Calculated properties

[DFT (PBEsol)] LiNbO2 (P63/mmc), -3% uniaxial strain along [11-20], other dimensions held: lowest ω_opt(Γ) (< 0 if imaginary) = 72.69 cm^-1, direction-averaged optical dielectric constant = 8.446, orientationally averaged refractive index in the long-wavelength limit = 2.906
[r2SCAN+D3(BJ)] trigonal TiSn₂S₆ (No. 162): lowest ω_opt(Γ) (< 0 if imaginary) = -71.80 cm^-1
[HISS] trigonal InAl₃N₂P₂ (No. 156), on the lattice of GaAl3N2P2: lowest ω_opt(Γ) (< 0 if imaginary) = 71.10 cm^-1
[DFT (PBEsol)] LuAgSe2 (P2/m): lowest ω_opt(Γ) (< 0 if imaginary) = 40.02 cm^-1
[hybrid DFT (HSE06)] cubic CaRuPdIn (No. 216): lowest ω_opt(Γ) (< 0 if imaginary) = 127.5 cm^-1
[DFT (PBEsol)] FrRb2Ag3As2 (R-3m), on the lattice of FrRb2Ag3Sb2: lowest ω_opt(Γ) (< 0 if imaginary) = 26.35 cm^-1
[r2SCAN+D3(BJ)] trigonal ZrTaSeTe₃ (No. 156), -0.5% biaxial strain in the (0001) plane: lowest ω_opt(Γ) (< 0 if imaginary) = 23.78 cm^-1
[MACE-MPA-0 (machine-learned potential)] triclinic Ag₂InAlS₂Se₂ (No. 1): lowest ω_opt(Γ) (< 0 if imaginary) = 31.91 cm^-1